Computed values

Q: What does PBE0 give for the vacancy-vacancy pair (Vac_F–Vac_F) in fluorite CaF₂?
A: The transition level ε(+1/+2) measured from the VBM is 6.92 eV, the transition level ε(0/+1) measured from the VBM is 7.89 eV and the transition level ε(−1/0) measured from the VBM is 8.94 eV.

Q: What does HSE give for a vacant niobium site in monoclinic SnNb₂O₆ in C2/c?
A: The transition level ε(−1/0) measured from the VBM is 0.71 eV, the transition level ε(−1/0) measured down from the CBM is 1.79 eV, the transition level ε(−3/−1) measured from the VBM is 1.22 eV, the transition level ε(−3/−1) measured down from the CBM is 1.29 eV, the transition level ε(−5/−3) measured from the VBM is 1.85 eV and the transition level ε(−5/−3) measured down from the CBM is 0.65 eV.

Q: What does HSE give for Bi on Zr's site in amorphous ZrSiO4 (mean over sites) (remark: this method failed its lab check; a learned potential made the glass)?
A: The transition level ε(−1/+1) measured from the VBM is 1.42 eV and the transition level ε(−1/+1) measured down from the CBM is 4.15 eV.

Q: What does HSE give for F on O's site in Ruddlesden–Popper Sr3Ti2O7 in I4/mmm (site 4e at 0 0 0.31)?
A: The transition level ε(0/+1) measured from the VBM is 3.46 eV and the transition level ε(0/+1) measured down from the CBM is 0.00 eV.

Q: What does DD-RSH-CAM give for interstitial hydrogen in trigonal Bi₂In₄S₉ in P3̄c1?
A: The transition level ε(−1/+1) measured from the VBM is 1.73 eV and the transition level ε(−1/+1) measured down from the CBM is 0.31 eV.

Task: estimate the HSE result for nitrogen on the aluminum site in cubic Li₃AlN₂ in Ia3̄.
Answer: transition level ε(0/+2) measured from the VBM 0.89 eV, transition level ε(0/+2) measured down from the CBM 3.26 eV, transition level ε(−2/0) measured from the VBM 2.28 eV, transition level ε(−2/0) measured down from the CBM 1.87 eV, transition level ε(−3/−2) measured from the VBM 3.45 eV and transition level ε(−3/−2) measured down from the CBM 0.70 eV

Q: What does r2SCAN with HSE06 band edges give for Hf vacancy in HfTiO4 in I41/a?
A: The transition level ε(+3/+4) measured from the VBM is 0.97 eV and the transition level ε(+3/+4) measured down from the CBM is 4.00 eV.

Task: estimate the r2SCAN with HSE06 band edges result for interstitial cadmium in orthorhombic ordered Cd₀.₂₅Zn₀.₇₅O in Pmn2₁ (remark: further charges may be stable).
Answer: transition level ε(+1/+2) measured from the VBM 1.89 eV, transition level ε(+1/+2) measured down from the CBM 0.09 eV, transition level ε(0/+1) measured from the VBM 1.96 eV and transition level ε(0/+1) measured down from the CBM 0.02 eV

Task: estimate the r2SCAN+rVV10 with HSE06 band edges result for interstitial selenium in orthorhombic BaIn₂Se₄ in Fddd.
Answer: transition level ε(+1/+2) measured from the VBM 0.34 eV, transition level ε(+1/+2) measured down from the CBM 2.33 eV, transition level ε(0/+1) measured from the VBM 0.50 eV, transition level ε(0/+1) measured down from the CBM 2.17 eV, transition level ε(−2/0) measured from the VBM 1.74 eV and transition level ε(−2/0) measured down from the CBM 0.94 eV

Task: estimate the r2SCAN+rVV10 with HSE06 band edges result for nitrogen on the boron site in hexagonal BN (remark: further charges may be stable; The perfect crystal gains by a distortion that a defect or a carrier set off in another calculation, so it is probably unstable at 0 K, and these numbers are for the undistorted form).
Answer: transition level ε(+1/+2) measured from the VBM 0.36 eV, transition level ε(+1/+2) measured down from the CBM 4.51 eV, transition level ε(0/+1) measured from the VBM 1.86 eV and transition level ε(0/+1) measured down from the CBM 3.01 eV

Task: estimate the HSE result for the vacancy-germanium pair (Vac_Zr–Ge_Zr) in monoclinic ZrO₂ in P2₁/c (remark: the host may rearrange around Ge_Zr–v_Zr(-2); Ge_Zr–v_Zr(-4) may not be converged).
Answer: transition level ε(−4/−2) measured from the VBM 2.20 eV and transition level ε(−4/−2) measured down from the CBM 3.01 eV

Q: What does r2SCAN+rVV10 with HSE06 band edges give for Si on Se's site in SnSiSe3 in P21/c (site 4e at 0.51 0.72 0.81) (remark: further charges may be stable)?
A: The transition level ε(0/+1) measured from the VBM is 0.27 eV, the transition level ε(0/+1) measured down from the CBM is 1.94 eV, the transition level ε(−1/0) measured from the VBM is 0.88 eV, the transition level ε(−1/0) measured down from the CBM is 1.33 eV, the transition level ε(−2/−1) measured from the VBM is 1.01 eV and the transition level ε(−2/−1) measured down from the CBM is 1.20 eV.

Q: What does r2SCAN with HSE06 band edges give for a niobium dopant on a hafnium site in monoclinic Cu₂HfTe₂S in C2/m?
A: The transition level ε(0/+1) measured from the VBM is 0.04 eV and the transition level ε(0/+1) measured down from the CBM is 0.36 eV.

Q: What does HSE give for P vacancy in BaCaZnP2 in Cmc21 (site 4a at 0 0.45 0.51) (remark: further charges may be stable)?
A: The transition level ε(+1/+2) measured from the VBM is 0.50 eV, the transition level ε(+1/+2) measured down from the CBM is 0.69 eV, the transition level ε(0/+1) measured from the VBM is 1.18 eV and the transition level ε(0/+1) measured down from the CBM is 0.02 eV.

Task: estimate the HSE result for an oxygen dopant on a phosphorus site in monoclinic ordered CdSiAs₀.₅P₁.₅ in C2 (site 4c at 0.25 0.24 0.3).
Answer: transition level ε(−1/+1) measured from the VBM 1.56 eV and transition level ε(−1/+1) measured down from the CBM 0.35 eV

Q: What does r2SCAN with HSE06 band edges give for an oxygen dopant on a selenium site in ferroselite (FeSe₂) (remark: further charges may be stable)?
A: The transition level ε(0/+2) measured from the VBM is 0.49 eV, the transition level ε(0/+2) measured down from the CBM is 1.10 eV, the transition level ε(−1/0) measured from the VBM is 0.91 eV, the transition level ε(−1/0) measured down from the CBM is 0.68 eV, the transition level ε(−2/−1) measured from the VBM is 1.43 eV and the transition level ε(−2/−1) measured down from the CBM is 0.17 eV.